Simulation summary

1. BaPdAuGa2 intermetallic in P4/nmm: r2SCAN bulk modulus K 69 GPa
2. Ru2AlSn intermetallic in Fm-3m: r2SCAN bulk modulus K 216 GPa
3. BaCu2Sn2 intermetallic in C2/m: HSE06 bulk modulus K 42 GPa
4. CaMgGeO4 olivine: r2SCAN+rVV10 bulk modulus K 108 GPa
5. Mg3W2O10 in C2/c: r2SCAN+U bulk modulus K 127 GPa
6. CaCd(OH)2Cl2 in P3m1: r2SCAN+rVV10 bulk modulus K 51 GPa
7. Ba6CeO8 in Fm-3m: r2SCAN bulk modulus K 74 GPa
8. Cd2SnSiAs4 in I-42m: r2SCAN+rVV10 bulk modulus K 63 GPa
9. forsterite (Mg2SiO4) in Pnma: BLYP bulk modulus K 113 GPa [lab value: bulk modulus = 129 GPa (olivine, adiabatic)]
10. Ti4V3Mn5 intermetallic in Amm2: r2SCAN bulk modulus K 110 GPa
11. Ag6GaSn intermetallic in P4/mmm: r2SCAN bulk modulus K 92 GPa
12. Tl2CuCl2Br2 in I4/mmm: MACE-MPA-0 (machine-learned potential) bulk modulus K 14 GPa